{"formula": "Ba2CaGa2P4", "sg": "#12", "case": "calculated at 600 K", "xc": "r2SCAN+rVV10", "frequency below which heat is carried in 100 nm grains (50%) [cm-1]": 55, "frequency below which heat is carried in 100 nm grains (90%) [cm-1]": 156}